According to r2SCAN, trigonal sodium lithium tantalum sulfide NaLiTa2S4 (P-3m1) has an electronic band gap at the r2SCAN level without SOC of 0.79 eV. According to r2SCAN, BeSn2F6 (C2/c) has an electronic band gap at the r2SCAN level without SOC of 4.55 eV.